Calculated properties

compound & symmetry & functional & energy separation between the two highest valence bands [eV] \\
\hline
AgNa$_{2}$As & Cmcm, No. 63 & r2SCAN meta-GGA & 0.11 \\
Al$_{2}$KRbBr$_{8}$ & R$\bar{3}$, No. 148 & r²SCAN+rVV10 & 0.00 \\